When the 6H-gallium monophosphide (11-20) surface is calculated with r2SCAN, the E_vac − E_VBM is 5.6 eV. In the lab, GaP (F-43m) shows a surface ionisation energy of 5.83 eV (photothreshold).
When the orthorhombic In₂STe (110) surface (Pmn2₁, no. 31) (film 9.4 angstroms in thickness) is calculated with HSE06, the E_vac − E_VBM is 5.3 eV.